Be$_{23}$Ti$_{6}$ in Fm$\bar{3}$m by r2SCAN → unscreened Drude plasma energy 2.53 eV, energy of the lowest plasmon mode 18.62 eV, α$_{s}$ (opaque sample) 43 %, visible light transmittance of a 10 nm film 20 %, avg. Im ε$_{inter}$ for λ from 800 to 2500 nm 38
B$_{3}$Ru$_{2}$Sc in Cmcm by r2SCAN → unscreened Drude plasma energy 2.27 eV, minimum unscreened ħω_p over polarizations 1.62 eV, energy of the lowest plasmon mode 23.84 eV, α$_{s}$ (opaque sample) 48 %, visible light transmittance of a 10 nm film 15 %, spectral extent of optical hyperbolicity 0.04 eV
Ba$_{2}$Ir$_{3}$PdSb$_{4}$ in P$\bar{4}$m2 by r2SCAN → unscreened Drude plasma energy 3.67 eV, minimum unscreened ħω_p over polarizations 2.36 eV, energy of the lowest plasmon mode 12.86 eV, plasmonic figure of merit −ε′/ε″ at 633 nm 0.29, α$_{s}$ (opaque sample) 45 %, visible light transmittance of a 10 nm film 46 %
In$_{4}$Rh$_{2}$Sc$_{3}$ in P$\bar{6}$ by r2SCAN → unscreened Drude plasma energy 2.59 eV, minimum unscreened ħω_p over polarizations 1.95 eV, energy of the lowest plasmon mode 12.77 eV, α$_{s}$ (opaque sample) 47 %, visible light transmittance of a 10 nm film 23 %, spectral extent of optical hyperbolicity 0.00 eV